{"formula": "ScAlN2 (100) (Pmc2_1) [wurtzite (11-20)] with a ZnSiN2 (120) (Pna2_1) overlayer", "xc": "r²SCAN+rVV10", "interface separation energy [J/m2]": 2.17, "shortest nearest-neighbor distance across the interface [Å]": 1.54, "interfacial dipole shift [eV]": 0.744}
{"formula": "potassium neodymium telluride KNd3Te4", "sg": "R-3m, #166", "xc": "r²SCAN+rVV10", "calculated density [g/cm3]": 5.98, "E_compound − E_competing phases [meV atom⁻¹]": 1, "electronic density of states at the Fermi level N(EF) [per eV per atom]": 0.41}
{"formula": "rubidium gadolinium telluride RbGdTe2", "sg": "R-3m, #166", "xc": "GGA-PBEsol", "K0 [GPa]": 28}
{"formula": "TiP2O6F2", "sg": "P-3m1, #164", "case": "electron transport", "xc": "r²SCAN + spin-orbit coupling", "Seebeck coefficient at 900 K and a carrier concentration of 1e+18 cm⁻³ [μV K⁻¹]": -794, "Seebeck coefficient at 900 K and a carrier concentration of 1e+19 cm⁻³ [μV K⁻¹]": -596, "Seebeck coefficient at 900 K and a carrier concentration of 1e+20 cm⁻³ [μV K⁻¹]": -400, "Seebeck coefficient at 900 K and a carrier concentration of 1e+21 cm⁻³ [μV K⁻¹]": -220}
{"formula": "silver palladium oxide Ag2PdO3", "sg": "P6_3cm, #185", "xc": "r²SCAN", "calculated density [g/cm3]": 7.63, "E_compound − E_competing phases [meV atom⁻¹]": 28, "cohesive energy [eV atom⁻¹]": 3.36}
{"formula": "alpha-quartz-type FePO4", "xc": "r²SCAN+U", "B/G ratio": 1.39, "P-wave velocity VP [km/s]": 4.07, "shear sound velocity [km/s]": 2.47, "average sound speed v_avg [km/s]": 2.73, "Debye temperature TD [K]": 338, "κ_min [W/(m·K)]": 0.87}
{"formula": "ZrTi2N", "sg": "Cmmm", "case": "(110) surface, ending in Zr over Ti", "xc": "r²SCAN", "vacuum work function [eV]": 3.0}
{"formula": "TiO2(B)", "sg": "C2/m, #12", "xc": "HSE", "computed band gap [eV]": 4.4, "experiment": "band gap 3.0 eV (TiO2 (B), n-type)"}
{"formula": "ZnAlPSe", "sg": "R3m, #160", "case": "+2.4% biaxial strain in (0001), no Poisson relaxation", "xc": "r²SCAN0", "computed lowest direct band-gap energy E_dir [eV]": 3.785}
{"formula": "intermetallic Mg3La2Zn3(11-20) surface", "sg": "R3m, #160", "case": "film thickness 12.5 Å", "xc": "r²SCAN+SOC", "near-Fermi-level density of states (DOS, window half-width ≈ 0.2 eV) [states/eV per atom]": 0.580}
{"formula": "intermetallic Ca3IrIn", "sg": "Fmmm, #69", "xc": "r²SCAN", "ε2 at 0.5 eV excluding the intraband (Drude) term": 49, "ε2 at 0.75 eV excluding the intraband (Drude) term": 25, "ε2 at 1 eV excluding the intraband (Drude) term": 19, "ε2 at 1.25 eV excluding the intraband (Drude) term": 20, "ε2 at 1.5 eV excluding the intraband (Drude) term": 22, "ε2 at 2 eV excluding the intraband (Drude) term": 13}
{"formula": "Ag2Al", "sg": "C2/m", "case": "(100) surface, 14.8 Å film", "xc": "GGA-PBEsol", "surface formation energy [J/m2]": 1.2}
{"formula": "intermetallic Mg4Au5Cu", "sg": "P4/mmm, #123", "case": "Li substituting for Mg (8-fold site), 1 out of 16", "xc": "r²SCAN+SOC", "near-Fermi-level density of states (DOS, window half-width ≈ 0.4 eV) [states/eV per atom]": 0.265}
{"formula": "WSiO5", "sg": "C2/c, #15", "xc": "r²SCAN", "net spin moment [Bohr magnetons per atom]": 0.0}
{"formula": "titanium cobalt phosphide Ti2Co12P7", "sg": "P-6, #174", "xc": "r²SCAN + spin-orbit coupling", "magnetocrystalline anisotropy coefficient [MJ/m³]": 0.27, "E_MCA [meV per magnetic atom]": 0.13, "magnetocrystalline anisotropy field μ₀H_A [T]": 1.8, "κ (magnetic hardness)": 1.57, "upper limit of the energy product [kJ/m³]": 28, "spin magnetization μ₀M [T]": 0.37}
{"formula": "calcium silver manganese chloride CaAgMnCl6", "sg": "P-31c, #163", "xc": "r²SCAN+U", "absolute value of the nuclear quadrupole coupling constant of chlorine [MHz]": 26.4, "highest ν_NQR(Cl) [MHz]": 14.0}